Simulation summary

Ga3Au2Y in #12 | r2SCAN | imaginary part of the interband dielectric function at 0.5 eV 77 | imaginary part of the interband dielectric function at 0.75 eV 46 | imaginary part of the interband dielectric function at 1 eV 36 | imaginary part of the interband dielectric function at 1.25 eV 30 | imaginary part of the interband dielectric function at 1.5 eV 27 | imaginary part of the interband dielectric function at 2 eV 26
IrRu4Hf5 in #123 | r2SCAN | imaginary part of the interband dielectric function at 0.5 eV 55 | imaginary part of the interband dielectric function at 0.75 eV 39 | imaginary part of the interband dielectric function at 1 eV 26 | imaginary part of the interband dielectric function at 1.25 eV 21 | imaginary part of the interband dielectric function at 1.5 eV 19 | imaginary part of the interband dielectric function at 2 eV 19
BaCaAu2 in P4/mmm | r2SCAN | imaginary part of the interband dielectric function at 0.5 eV 42 | imaginary part of the interband dielectric function at 0.75 eV 30 | imaginary part of the interband dielectric function at 1 eV 18 | imaginary part of the interband dielectric function at 1.25 eV 8.1 | imaginary part of the interband dielectric function at 1.5 eV 5.2 | imaginary part of the interband dielectric function at 2 eV 4.3
Ni8RhS8 in Fm-3m | r2SCAN | imaginary part of the interband dielectric function at 0.5 eV 76 | imaginary part of the interband dielectric function at 0.75 eV 32 | imaginary part of the interband dielectric function at 1 eV 18 | imaginary part of the interband dielectric function at 1.25 eV 16 | imaginary part of the interband dielectric function at 1.5 eV 18 | imaginary part of the interband dielectric function at 2 eV 20
plutonium monoantimonide in #123 | r2SCAN+rVV10 | imaginary part of the interband dielectric function at 0.5 eV 33 | imaginary part of the interband dielectric function at 0.75 eV 26 | imaginary part of the interband dielectric function at 1 eV 24 | imaginary part of the interband dielectric function at 1.25 eV 23 | imaginary part of the interband dielectric function at 1.5 eV 25 | imaginary part of the interband dielectric function at 2 eV 18
RuNiTa2 in #139 | r2SCAN | imaginary part of the interband dielectric function at 0.5 eV 66 | imaginary part of the interband dielectric function at 0.75 eV 55 | imaginary part of the interband dielectric function at 1 eV 49 | imaginary part of the interband dielectric function at 1.25 eV 35 | imaginary part of the interband dielectric function at 1.5 eV 31 | imaginary part of the interband dielectric function at 2 eV 30
UCrS3 in #62 | r2SCAN | imaginary part of the interband dielectric function at 0.5 eV 8.5 | imaginary part of the interband dielectric function at 0.75 eV 10 | imaginary part of the interband dielectric function at 1 eV 6.3 | imaginary part of the interband dielectric function at 1.25 eV 4.9 | imaginary part of the interband dielectric function at 1.5 eV 5.1 | imaginary part of the interband dielectric function at 2 eV 4.3
Sm-type holmium | r2SCAN | imaginary part of the interband dielectric function at 0.5 eV 49 | imaginary part of the interband dielectric function at 0.75 eV 33 | imaginary part of the interband dielectric function at 1 eV 28 | imaginary part of the interband dielectric function at 1.25 eV 25 | imaginary part of the interband dielectric function at 1.5 eV 25 | imaginary part of the interband dielectric function at 2 eV 19
Hf4SiTe5 in #12 | r2SCAN+rVV10 | imaginary part of the interband dielectric function at 0.5 eV 9.1 | imaginary part of the interband dielectric function at 0.75 eV 9.5 | imaginary part of the interband dielectric function at 1 eV 11 | imaginary part of the interband dielectric function at 1.25 eV 14 | imaginary part of the interband dielectric function at 1.5 eV 14 | imaginary part of the interband dielectric function at 2 eV 15
Cd4Ag2Na in #139 | r2SCAN | imaginary part of the interband dielectric function at 0.5 eV 131 | imaginary part of the interband dielectric function at 0.75 eV 57 | imaginary part of the interband dielectric function at 1 eV 46 | imaginary part of the interband dielectric function at 1.25 eV 29 | imaginary part of the interband dielectric function at 1.5 eV 16 | imaginary part of the interband dielectric function at 2 eV 11
SnAg2La8 in #12 | r2SCAN | imaginary part of the interband dielectric function at 0.5 eV 89 | imaginary part of the interband dielectric function at 0.75 eV 62 | imaginary part of the interband dielectric function at 1 eV 48 | imaginary part of the interband dielectric function at 1.25 eV 42 | imaginary part of the interband dielectric function at 1.5 eV 32 | imaginary part of the interband dielectric function at 2 eV 18
Cu2La in #191 | r2SCAN | imaginary part of the interband dielectric function at 0.5 eV 43 | imaginary part of the interband dielectric function at 0.75 eV 48 | imaginary part of the interband dielectric function at 1 eV 53 | imaginary part of the interband dielectric function at 1.25 eV 44 | imaginary part of the interband dielectric function at 1.5 eV 19 | imaginary part of the interband dielectric function at 2 eV 5.9
CuCaSi2 in #63 | r2SCAN | imaginary part of the interband dielectric function at 0.5 eV 17 | imaginary part of the interband dielectric function at 0.75 eV 16 | imaginary part of the interband dielectric function at 1 eV 16 | imaginary part of the interband dielectric function at 1.25 eV 12 | imaginary part of the interband dielectric function at 1.5 eV 11 | imaginary part of the interband dielectric function at 2 eV 14
ReTm2B6 in #55 | r2SCAN | imaginary part of the interband dielectric function at 0.5 eV 21 | imaginary part of the interband dielectric function at 0.75 eV 22 | imaginary part of the interband dielectric function at 1 eV 20 | imaginary part of the interband dielectric function at 1.25 eV 17 | imaginary part of the interband dielectric function at 1.5 eV 12 | imaginary part of the interband dielectric function at 2 eV 12
InAu3Ba2Sb4 in #115 | r2SCAN+rVV10 | imaginary part of the interband dielectric function at 0.5 eV 26 | imaginary part of the interband dielectric function at 0.75 eV 16 | imaginary part of the interband dielectric function at 1 eV 16 | imaginary part of the interband dielectric function at 1.25 eV 18 | imaginary part of the interband dielectric function at 1.5 eV 18 | imaginary part of the interband dielectric function at 2 eV 15
In5ScY4 in #123 | r2SCAN | imaginary part of the interband dielectric function at 3 eV 12 | imaginary part of the interband dielectric function at 5 eV 6.6
Cu12BaSi6 in #166 | r2SCAN | imaginary part of the interband dielectric function at 0.5 eV 105 | imaginary part of the interband dielectric function at 0.75 eV 57 | imaginary part of the interband dielectric function at 1 eV 34 | imaginary part of the interband dielectric function at 1.25 eV 23 | imaginary part of the interband dielectric function at 1.5 eV 19 | imaginary part of the interband dielectric function at 2 eV 18
InPt2Te3 in #164 | r2SCAN+rVV10 | imaginary part of the interband dielectric function at 0.5 eV 46 | imaginary part of the interband dielectric function at 0.75 eV 37 | imaginary part of the interband dielectric function at 1 eV 40 | imaginary part of the interband dielectric function at 1.25 eV 37 | imaginary part of the interband dielectric function at 1.5 eV 30 | imaginary part of the interband dielectric function at 2 eV 24
GaTa4P in #124 | r2SCAN | imaginary part of the interband dielectric function at 3 eV 20 | imaginary part of the interband dielectric function at 5 eV 11
InAuCa in #189 | r2SCAN | imaginary part of the interband dielectric function at 3 eV 8.3 | imaginary part of the interband dielectric function at 5 eV 4.8
GaZn3Pt4Ba2 in #115 | r2SCAN | imaginary part of the interband dielectric function at 3 eV 11 | imaginary part of the interband dielectric function at 5 eV 4.7
Zr3Hf in #194 | r2SCAN | imaginary part of the interband dielectric function at 3 eV 17 | imaginary part of the interband dielectric function at 5 eV 8.2
ReOs3 in P63/mmc | r2SCAN | imaginary part of the interband dielectric function at 0.5 eV 161 | imaginary part of the interband dielectric function at 0.75 eV 51 | imaginary part of the interband dielectric function at 1 eV 27 | imaginary part of the interband dielectric function at 1.25 eV 22 | imaginary part of the interband dielectric function at 1.5 eV 16 | imaginary part of the interband dielectric function at 2 eV 14
RuRhPt2 in R3m | r2SCAN | imaginary part of the interband dielectric function at 0.5 eV 164 | imaginary part of the interband dielectric function at 0.75 eV 116 | imaginary part of the interband dielectric function at 1 eV 97 | imaginary part of the interband dielectric function at 1.25 eV 74 | imaginary part of the interband dielectric function at 1.5 eV 42 | imaginary part of the interband dielectric function at 2 eV 28
VTi2B4 in #71 | r2SCAN | imaginary part of the interband dielectric function at 3 eV 16 | imaginary part of the interband dielectric function at 5 eV 9.3
Mg2RhGa3 in C2/c | r2SCAN | imaginary part of the interband dielectric function at 3 eV 19 | imaginary part of the interband dielectric function at 5 eV 8.2
AgPd2Ba5 in #140 | r2SCAN | imaginary part of the interband dielectric function at 0.5 eV 62 | imaginary part of the interband dielectric function at 0.75 eV 38 | imaginary part of the interband dielectric function at 1 eV 29 | imaginary part of the interband dielectric function at 1.25 eV 19 | imaginary part of the interband dielectric function at 1.5 eV 16 | imaginary part of the interband dielectric function at 2 eV 10
Sr7Al13 in P-3m1 | r2SCAN | imaginary part of the interband dielectric function at 3 eV 12 | imaginary part of the interband dielectric function at 5 eV 4.5
CuPtPd6 in #123 | r2SCAN | imaginary part of the interband dielectric function at 0.5 eV 150 | imaginary part of the interband dielectric function at 0.75 eV 82 | imaginary part of the interband dielectric function at 1 eV 50 | imaginary part of the interband dielectric function at 1.25 eV 38 | imaginary part of the interband dielectric function at 1.5 eV 30 | imaginary part of the interband dielectric function at 2 eV 18
Ga5Zn2Hf in #12 | r2SCAN | imaginary part of the interband dielectric function at 3 eV 25 | imaginary part of the interband dielectric function at 5 eV 6.2
Zr3Hf7 in #71 | r2SCAN | imaginary part of the interband dielectric function at 0.5 eV 74 | imaginary part of the interband dielectric function at 0.75 eV 52 | imaginary part of the interband dielectric function at 1 eV 32 | imaginary part of the interband dielectric function at 1.25 eV 26 | imaginary part of the interband dielectric function at 1.5 eV 26 | imaginary part of the interband dielectric function at 2 eV 21
SrV2As2 in I4/mmm | r2SCAN | imaginary part of the interband dielectric function at 0.5 eV 20 | imaginary part of the interband dielectric function at 0.75 eV 14 | imaginary part of the interband dielectric function at 1 eV 15 | imaginary part of the interband dielectric function at 1.25 eV 12 | imaginary part of the interband dielectric function at 1.5 eV 10 | imaginary part of the interband dielectric function at 2 eV 9.9